DFT results

With DFT (r2SCAN), we obtain for Li2RbCsSe2 (space group P4mm, no. 99) a unit cell volume of 167.9 Å³ and a number of atoms in the cell of 6.

Calculations on Pt3Ni3P2 (space group P-4m2) with vdW-DF-C09 yield a volume of the conventional unit cell of 102.6 Å³ and a number of formula units Z of 1.